First-principles data

r²SCAN gives Sr₂CuRuO₆ (space group C2/m, #12) a conduction-band effective mass at 11° from the c axis of 2.8 m₀, an electron effective mass me* along the b direction of 3.2 m₀ and an electron effective mass m* along a direction tilted 11° from the reciprocal axis a* of 7.6 m₀.
r²SCAN predicts that the (100) surface of NbCoIrZn (space group F-43m) (ending in half a plane of CoIr over NbZn) has a local moment on the cobalt atoms nearest the surface of 1.66 Bohr magnetons.
WC predicts that substitutional Br on the Te site in Li₈N₂Te (space group I4₁md, #109) (1 out of 4) (remark: doubtful: the moment doesn't fit the electron count, so bands are partly filled on this k-mesh) has a total magnetic moment per cell of 0.878 Bohr magnetons and a maximum local spin moment of 0.115 Bohr magnetons.
r2SCAN+U shifted to the HSE06 gap predicts that RbTl2UI6 (space group R3) has an absorption threshold for vertical transitions at α = 1 μm⁻¹ of 3.05 eV, a computed blueshift of the absorption onset from the bandgap of 0.06 eV, an absorption threshold for vertical transitions at α = 10 μm⁻¹ of 3.30 eV, an α_direct at λ = 589 nm of 0.00 per μm and an ideal PCE at 0.5 μm absorber thickness (direct transitions only) of 3.5 %.
r2SCAN+rVV10 gives La₂AsBr₂ (space group P3̄m1, #164) a fraction of daylight transmitted by a 10-nm-thick film of 79 %, a spectral extent of optical hyperbolicity of 0.96 eV and an average interband contribution to Im(ε) in the 800–2500 nm range of 0.87.
Meep, on r2SCAN+rVV10 with the gap of HSE06 predicts that BiZn₄Sb₇O₁₆ (space group Pm, #6) has a wire-grid polarizer extinction ratio at 193 nm of 33.3 dB and a pass-axis transmittance of the wire grid at 193 nm of 29 %.
r²SCAN predicts that Sr₂LaBiO₆ (space group R3̄, #148) has an average vibrational frequency of the strontium atoms of 122 cm-1, an average vibrational frequency of the lanthanum atoms of 145 cm-1, an average vibrational frequency of the bismuth atoms of 163 cm-1 and an average vibrational frequency of the oxygen atoms of 346 cm-1.
MACE-MPA-0+D3(BJ) (machine-learned potential) gives Bi₂OS₂ (space group P4/nmm, #129) (+1.5% (110) biaxial strain) a lowest zone-center optical phonon frequency (negative if imaginary) of 24.11 cm-1.